Simulation summary

Q: What does r²SCAN+U give for Ni3Se4O10Cl2 (space group C2/m, No. 12) (T = 300 K)?
A: The b-axis lattice thermal conductivity is 1.5 W/m-K and the lattice thermal conductivity along the c axis is 1.3 W/m-K.